Calculated properties

Crystal; Method; Work of separation [J m-2]; Minimum atom–atom distance between film and substrate [Å]; Contact potential difference (CPD) [eV]
PrCd(110) (Pm-3m)/W(110) (Im-3m); r²SCAN+rVV10; 3.00; 2.83; -1.48